Calculated properties

Q: What does BLYP give for InBa3S4Cl (space group I4/mcm)?
A: The unit cell volume is 1107 Å³, the number of atoms in the cell is 36 and the volume per atom is 30.74 Å³.

Q: What does PBEsol give for Ga3P2As (space group I-4m2)?
A: The unit cell volume (Z = 2) is 250.9 Å³.

Task: estimate the r2SCAN result for Al12Mg (space group R-3).
Answer: unit cell volume (hexagonal axes, 39 atoms) 636.5 Å³

Q: What does MACE-MPA-0 (machine-learned potential) give for Cu7Pt2Co3 (space group P2/m)?
A: The unit cell volume is 149.4 Å³ and the number of atoms in the cell is 12.

Task: estimate the RPBE result for NbP (space group I41md).
Answer: unit cell volume (Z = 4) 130.1 Å³ and volume per atom 16.27 Å³

Task: estimate the MACE-MPA-0 (machine-learned potential) result for marcasite-type RuSb2 (space group Pnnm).
Answer: unit cell volume (Z = 2) 130.1 Å³

Task: estimate the r2SCAN result for AlPd14Cr (space group P4/mmm).
Answer: unit cell volume 236.0 Å³, number of formula units Z 1 and volume per atom 14.75 Å³

Task: estimate the HSE06 result for HInO2 (space group R3m).
Answer: unit cell volume (hexagonal axes) 133.6 Å³ and number of atoms in the cell 12

Q: What does r2SCAN give for GaSnO4B (space group Pnma)?
A: The unit cell volume is 338.5 Å³ and the number of atoms in the cell is 28.

Q: What does r2SCAN give for ZrK3SeBrF4 (space group I4mm)?
A: The unit cell volume is 495.6 Å³ and the number of atoms in the cell is 20.

Q: What does r²SCAN+U give for Fe32O35 (space group P1)?
A: The unit cell volume is 702.8 Å³ and the number of atoms in the cell is 67.

Q: What does r2SCAN give for Rh3CuZn4 (space group I4/mmm)?
A: The unit cell volume (Z = 2) is 209.4 Å³.